Calculated properties

Compound	Symmetry	System	expt.	Theory	Result
wurtzite zinc monoxide	No. 186	(V_Zn–Ga_Zn) defect complex	-	PBE0	complex binding energy for (Ga_Zn–V_Zn) (q = +1) formed from Ga_Zn (q = +1) + V_Zn (q = 0) (positive = bound) 0.43 eV; complex binding energy for (Ga_Zn–V_Zn) (q = 0) formed from Ga_Zn (q = +1) + V_Zn (q = -1) (positive = bound) 0.75 eV; complex binding energy for (Ga_Zn–V_Zn) (q = -1) formed from Ga_Zn (q = +1) + V_Zn (q = -2) (positive = bound) 1.06 eV
calcium hafnium oxide	No. 148	-	CaHfO3 (Pnma): formation enthalpy = -425.1 kcal/mol, or -3.687 eV/atom (298 K)	r2SCAN meta-GGA	distance to the convex hull 31 meV/atom; cohesion energy 7.02 eV atom⁻¹; density 6.56 g/cm³; ΔHf (incl. SOC) -3.621 eV atom⁻¹